Simulation summary

SrZn (space group Pnma) | r2SCAN+rVV10 | V/N: 31 Å³/atom
rhombohedral Na2SiB3 (space group R-3m) | r2SCAN+rVV10 | V/N: 15 Å³/atom
Al2AsP (space group P-4m2) | DFT-PBEsol | V/N: 22 Å³/atom
monoclinic Y3Cu3O7 (space group Cm) | DFT-r2SCAN | V/N: 14 Å³/atom